Compound; Symmetry; System; Method; Result
cubic LiZrCu4; F-43m, cubic; -; BLYP; ΔEf -0.15 eV/atom
Pd4NiCuSn2; Pmmm; +1.5% shear strain between [010] and [001]; MS-PBEl; near-Fermi-level density of states (DOS, window half-width ≈ 0.2 eV) 0.382 states/eV per atom